crystal & space group & system & method & remark & result \\
\hline
rhombohedral Al2SrSb2O7 & R32 & - & r2SCAN & - & formation energy -2.5 eV/atom \\
tetragonal NiAg3F6 & P4/mmm & - & r2SCAN+U & - & volume 14 Å³/atom \\
hexagonal Pt3Ti & P63/mmc & - & PBE & - & density 17.09 g/cm³; energy above competing phases 13 meV/atom; cohesive energy 6.32 eV/atom; states at Fermi level 0.27 per eV per atom \\
orthorhombic Ti3N3ICl2 & Pmmm & - & optB86b-vdW & - & formation energy -1.5 eV/atom \\
TlBH4 & Pnma & - & r2SCAN & - & scattering efficiency of the strongest Raman line between 1800 and 2800 cm⁻¹ 468.1 10⁻⁹ per cm and steradian \\
Ru2CuAl & I-4m2 & on the lattice of Ag2CuAl & PBEsol & - & resistivity times mean free path, ρλ (in the basal plane) 10.40 10⁻¹⁶ Ω m²; resistivity times mean free path, ρλ (along c) 15.18 10⁻¹⁶ Ω m² \\
monoclinic Co4CaO5 & P21 & - & r2SCAN+U & - & largest atomic moment 2.46 μB; magnetisation 0.00 T; lead of parallel spins over the best other order -44 meV per magnetic atom \\
orthorhombic SnCoCu2 & Cmcm & - & PBE & doubtful & largest spin moment on one atom 0.358 μB \\
trigonal Zn2MgSSe2 & P3m1 & using the CdZn2SSe2 cell parameters & r2SCAN & - & static dielectric constant 9 \\
VZrC2 & P-6m2 & - & r2SCAN & - & density of states within about 0.2 eV of the Fermi level 0.354 states/eV per atom; mean Fermi velocity 4.151 10⁵ m/s; shear modulus (Hill average) 74.53 GPa; Young's modulus (Hill average) 199.0 GPa; elastic constant C11 260.9 GPa; elastic constant C12 215.4 GPa \\
orthorhombic ZnK2O2 & Ibam & - & G₀W₀@r2SCAN & - & least direct gap by G0W0 from r2SCAN 4.50 eV; excess of the least direct gap over the band gap by G0W0 from r2SCAN 0.00 eV \\
L10 ZnPt & P4/mmm & - & linear response in r2SCAN & - & electron-phonon coupling λ 0.16 \\
monoclinic AlCsSe2 & C2/c & - & r2SCAN+rVV10 & - & volume 33 Å³/atom \\
ScCr2 & I4122 & - & r2SCAN & - & bulk modulus 69 GPa \\
cubic Cr3CaCs4I12 & Im-3 & - & r2SCAN & - & magnetic moment 0.6 μB/atom \\
Mn3Fe2O2F8 & P-421m & - & r2SCAN+U & - & density 4.20 g/cm³; energy above competing phases 38 meV/atom \\